We ran r2SCAN meta-GGA on La3Cu3Sb4 (#220) (+0.75% biaxial strain parallel to (110)) and found that its median of the energy distribution of optical transitions is 2.396 eV, its E_strain is 1.230 meV atom⁻¹ and its mean biaxial stress (tension positive) is 1.157 GPa.
We ran MS-PBEl on YO2 (#12) and found that its median of the energy distribution of optical transitions is 9.546 eV.
When CuCd2GaS4 (#31) (constrained to the CuCd2GaSe4 lattice) is calculated with r2SCAN meta-GGA, the median of the energy distribution of optical transitions is 4.986 eV.
We ran HSE06 hybrid DFT on GaVO4 (I-4) and found that its median of the energy distribution of optical transitions is 8.704 eV.